Computed values

Task: estimate the HSE06@PBE result for fluorite cadmium difluoride.
Answer: calculated electronic band gap 5.1 eV
Measurements on it find a band gap of 8.0 eV (approximate value).

Task: estimate the r2SCAN result for hexagonal Mn3Ta3SiB2 (space group P-62m).
Answer: calculated electronic band gap 0.0 eV

Q: What does HSE06 give for rhombohedral HgTl2Sb2Te5 (space group R3m)?
A: The calculated electronic band gap is 0.8 eV.

Task: estimate the DD-r2SCANH with spin-orbit coupling result for cadmium dolomite (MgCdC2O6).
Answer: calculated electronic band gap 7.8 eV

Task: estimate the HSE06+D3 result for orthorhombic AuRbCO3 (space group Pmma).
Answer: calculated electronic band gap 2.0 eV

Q: What does HSE06 give for rhombohedral AlGa4P5 (space group R3m)?
A: The calculated electronic band gap is 2.3 eV.

Task: estimate the HSE06 result for monoclinic Rb2Be3C4N8 (space group C2).
Answer: calculated electronic band gap 4.9 eV

Q: What does DD-r2SCANH give for orthorhombic trisodium orthovanadate (Na3VO4) (space group Pmn2_1)?
A: The calculated electronic band gap is 8.2 eV.

Task: estimate the evGW0 result for BaZnOTe (space group R3m).
Answer: calculated electronic band gap 3.3 eV

Q: What does HSE06 give for a 2D form of Sb4S3Se3 (+2% biaxial strain in its plane)?
A: The calculated electronic band gap is 1.5 eV.

Task: estimate the HSE06 result for monoclinic Mn2CO3F2 (space group C2).
Answer: calculated electronic band gap 4.6 eV

Q: What does HSE06 give for InSbF6 (space group R-3)?
A: The calculated electronic band gap is 4.5 eV.